{"formula": "LaCr(AsO4)2", "sg": "P-3m1", "xc": "HSE06", "electronic dielectric constant": 3.39, "real part of the refractive index": 1.84, "optical anisotropy Δn": 0.020, "sub-gap reflectivity R": 0.088, "high-frequency polarizability α_∞ [Å³ per formula unit]": 17.7}